{"formula": "Cr2Mn4GeSiC2", "sg": "I-42m", "xc": "r2SCAN", "cell volume V [Å³]": 230.4, "number of formula units Z": 2}
{"formula": "Pb₂SnSeS₂", "sg": "C2/c", "xc": "MACE-MPA-0 (machine-learned potential)", "volume of the unit cell [Å³]": 660.6, "number of formula units Z": 4, "volume per atom [Å³]": 27.53}
{"formula": "intermetallic VCuAl", "sg": "I4mm", "xc": "r2SCAN", "volume of the unit cell (6 atoms) [Å³]": 78.37}
{"formula": "CoPd2ZrO6", "sg": "P-1", "xc": "r2SCAN+U", "unit-cell volume [Å³]": 220.0, "number of atoms in the cell": 20, "volume per atom [Å³]": 11.00}
{"formula": "intermetallic Zr₃PdCu₂Al₃", "sg": "P-62m", "xc": "MS2", "unit-cell volume (9 atoms) [Å³]": 150.8, "volume per atom [Å³]": 16.76}
{"formula": "TaSe₃ (tantalum selenide)", "sg": "P2₁/m", "xc": "r2SCAN+rVV10", "cell volume V (Z = 2) [Å³]": 170.6}
{"formula": "CeMo6Se6S2", "sg": "R-3", "xc": "PBEsol", "conventional cell volume (hexagonal axes, 45 atoms) [Å³]": 868.0}
{"formula": "intermetallic PdAu₈Al₂", "sg": "C2/m", "xc": "r2SCAN", "unit cell volume [Å³]": 367.6, "number of formula units Z": 2}
{"formula": "cubic NaNbO₃", "xc": "r2SCAN", "volume of the unit cell [Å³]": 61.47, "number of formula units Z": 1}
{"formula": "ZnNS₃", "sg": "C2/m", "xc": "PBE+D3(BJ)", "unit cell volume (20 atoms) [Å³]": 334.7, "volume per atom [Å³]": 16.73}
{"formula": "anatase (TiO₂)", "xc": "r2SCAN", "conventional cell volume (Z = 4) [Å³]": 136.7}
{"formula": "CuCd(SeO₃)₂", "sg": "P2₁/c", "xc": "BEEF-vdW", "unit cell volume (40 atoms) [Å³]": 638.4}